First-principles data

Calculations on RbFeNbTe3 (P2_1/m) with r2SCAN+rVV10 yield a states at the Fermi level per eV per atom of its element (Fe 3d) of 0.044, a states at the Fermi level per eV per atom of its element (Nb 4d) of 0.14, a states at the Fermi level per eV per atom of its element (Te 5s) of 0.00 and a states at the Fermi level per eV per atom of its element (Te 5p) of 0.046.